RuCo3Al4 [P4/mmm]
functional: PET-OMat-S (machine-learned potential)
formation energy: -0.6 eV per atom

Tl2CeBr2Cl4 [C2/m]
functional: r²SCAN+rVV10
formation energy: -1.7 eV per atom